MoW3Si8 [P4/mmm, No. 123] by r2SCAN → unit cell volume 160.8 Å³, number of formula units Z 1, volume per atom 13.40 Å³
PdSc3Ge3 [C2/m, No. 12] by r2SCAN → unit cell volume (Z = 4) 516.4 Å³, volume per atom 18.44 Å³
Ga2In4SbP5 [C2/m, No. 12] by HSE06 → unit cell volume 491.3 Å³, number of formula units Z 2
SnZn4O5 [Pmn2_1, No. 31] by r²SCAN+rVV10 → unit cell volume (Z = 2) 264.8 Å³
Cu4La3Ge4 [Immm, No. 71] by PBEsol → unit cell volume 420.4 Å³, number of formula units Z 2
ZrTeS4 [P2/m, No. 10] by PET-OMat-S+D3(BJ) (machine-learned potential) → unit cell volume 138.8 Å³, number of formula units Z 1
Mn2Sb [P4/nmm, No. 129] by PBEsol (remark: not the ground state) → unit cell volume (Z = 2) 92.54 Å³
MoCuTeO6 [P2_12_12, No. 18] by r²SCAN+rVV10 → unit cell volume 229.9 Å³, number of atoms in the cell 18, volume per atom 12.77 Å³
Mg2Sr6Sb2Te5 [R-3m, No. 166] by r²SCAN+rVV10 → unit cell volume (hexagonal axes, Z = 3) 1561 Å³, volume per atom 34.69 Å³
TaCN3 [R32, No. 155] by r²SCAN+rVV10 → unit cell volume (hexagonal axes, Z = 3) 144.9 Å³
NbCo2Te6 [P-3m1, No. 164] by r²SCAN+rVV10 → unit cell volume 215.7 Å³, number of formula units Z 1
Co3Ta [Pmmn, No. 59] by PBEsol → unit cell volume 93.53 Å³, number of atoms in the cell 8
AuMo2C [R-3m, No. 166] by PBEsol → unit cell volume (hexagonal axes) 164.0 Å³, number of formula units Z 3
Si2GeGa [Cm] by rMS-RPBEl → unit cell volume (Z = 2) 155.1 Å³
Sn17Ge2 [P1, No. 1] by HSEsol → unit cell volume (Z = 1) 644.1 Å³
Bi4CrSi5O18 [Pm] by HSE06 → unit cell volume 399.6 Å³, number of atoms in the cell 28
Ga2LuLaO6 [P4/mmm, No. 123] by SevenNet-0 (machine-learned potential) → unit cell volume 114.9 Å³, number of atoms in the cell 10
CdGe2O2N2 [R-3m, No. 166] by HSE06+D3 → unit cell volume (hexagonal axes) 245.9 Å³, number of formula units Z 3
LiCl [P6_3/mmc, No. 194] by r2SCAN → unit cell volume 133.5 Å³, number of atoms in the cell 8, volume per atom 16.69 Å³
Ga2FeMn [Pmmm, No. 47] by r2SCAN → unit cell volume (4 atoms) 53.92 Å³
AlSb [Cmcm, No. 63] by PBEsol → unit cell volume 183.9 Å³, number of atoms in the cell 8
In4P3Sb [Pmm2, No. 25] by HSE06 → unit cell volume 222.3 Å³, number of formula units Z 1, volume per atom 27.78 Å³
CdLi2Ge [F-43m, No. 216] by r2SCAN → unit cell volume 267.0 Å³, number of formula units Z 4
FeRuTiGe [F-43m, No. 216] by r2SCAN → unit cell volume 206.7 Å³, number of atoms in the cell 16
Lu2CN2O2 [P-3m1, No. 164] by r2SCAN → unit cell volume 92.30 Å³, number of atoms in the cell 7, volume per atom 13.19 Å³
CrCsI3 [P6_3/mmc, No. 194] by r2SCAN → unit cell volume (Z = 4) 784.4 Å³
AlRh2Mn [Fm-3m, No. 225] by vdW-DF2 → unit cell volume 233.7 Å³, number of atoms in the cell 16
AuGaGeO5 [Pmma] by r2SCAN → unit cell volume 211.4 Å³, number of formula units Z 2
ZrMgN2 [I4_1/amd, No. 141] by r2SCAN → unit cell volume (Z = 4) 182.9 Å³
diamond-cubic Ge by PBE → unit cell volume 191.2 Å³, number of atoms in the cell 8, volume per atom 23.90 Å³
Mn2ZnCuBa2F14 [C2/c, No. 15] by r²SCAN+U → unit cell volume 1047 Å³, number of atoms in the cell 80, volume per atom 13.09 Å³
Pd2In4MgSr [Immm, No. 71] by r²SCAN+SOC → unit cell volume (16 atoms) 369.3 Å³